[optB86b-vdW] D019 WIr3 (space group P63/mmc): volume of the conventional unit cell (Z = 2) = 116.8 Å³
[LDA] GeS4Si (space group I-4, tetragonal): volume of the unit cell = 257.0 Å³, number of formula units Z = 2
[PBEsol] Sr2AgZn (space group P4/mmm): unit cell volume = 112.4 Å³, number of formula units Z = 1
[r2SCAN+D3(BJ)] Au2CdHfSe2Te2 (space group Fmm2, orthorhombic): conventional cell volume = 938.2 Å³, number of formula units Z = 4
[r2SCAN] Y3Cu2Ga9 (space group Immm): unit cell volume = 498.1 Å³, number of atoms in the cell = 28
[SevenNet-0 (machine-learned potential)] Nb5Ta6 (space group C2/m, monoclinic): unit cell volume (22 atoms) = 402.8 Å³
[PBEsol] CGeSi4 (space group Imm2, orthorhombic): cell volume (12 atoms) = 199.8 Å³, volume per atom = 16.65 Å³
[TPSS] AlAsPTl (space group P3m1, trigonal): conventional cell volume = 102.0 Å³, number of atoms in the cell = 4
[PBEsol] Hg5S3SeTe (space group Imm2): unit cell volume = 557.9 Å³, number of atoms in the cell = 20
[r2SCAN] AgRhTe4 (space group P21/c): conventional cell volume (Z = 2) = 306.5 Å³, volume per atom = 25.54 Å³
[HSE06] InN4PZn2 (space group Pmn2_1, orthorhombic): conventional cell volume = 184.2 Å³, number of atoms in the cell = 16
[r2SCAN] HfN32Sr32V7 (space group P1, triclinic): cell volume V = 1352 Å³, number of atoms in the cell = 72
[r2SCAN] Ir2P2Pm (space group P4/nmm, tetragonal): unit-cell volume (Z = 2) = 164.3 Å³
[LDA] O5TiW (space group Amm2, orthorhombic): volume of the conventional unit cell (Z = 2) = 176.2 Å³, volume per atom = 12.59 Å³
[r2SCAN] CaCo5P3 (space group Cmcm, orthorhombic): conventional cell volume = 456.5 Å³, number of formula units Z = 4
[PBEsol] F4K3Tl (space group Pm-3m, cubic): unit cell volume = 155.5 Å³, number of formula units Z = 1, volume per atom = 19.44 Å³
[r2SCAN] Mg16FeAl12 (space group R3m): conventional cell volume (hexagonal axes, 87 atoms) = 1681 Å³, volume per atom = 19.32 Å³
[LDA] CuInN2Rb (space group P-4m2, tetragonal): unit cell volume (5 atoms) = 93.22 Å³
[PBEsol] AlCu2Ti (space group P4/mmm, tetragonal): cell volume V = 53.98 Å³, number of atoms in the cell = 4
[r2SCAN] Pt3Ta2Zn (space group P4/mmm, tetragonal): cell volume V (6 atoms) = 92.82 Å³, volume per atom = 15.47 Å³
[r2SCAN] As7Cu9Mn3Pr2 (space group P-6, hexagonal): unit cell volume = 337.9 Å³, number of atoms in the cell = 21, volume per atom = 16.09 Å³
[HSE06] B3InP2Sb2 (space group P-4m2, tetragonal): unit cell volume (Z = 1) = 142.9 Å³
[r2SCAN+SOC] Ca2Sn2Zn (space group C2/m, monoclinic): unit cell volume = 528.4 Å³, number of atoms in the cell = 20, volume per atom = 26.42 Å³
[LDA] cubic CaO3Sn: conventional cell volume (Z = 1) = 64.20 Å³